[PBEsol] WCo2Ag (space group P4/mmm, no. 123): average DOS within approximately ±0.2 eV of the Fermi level = 1.321 states/eV per atom, ⟨vF⟩ = 2.085 10⁵ m/s, Hill shear modulus = 61.51 GPa, E_VRH = 170.6 GPa, C11 = 350.1 GPa, C12 = 154.1 GPa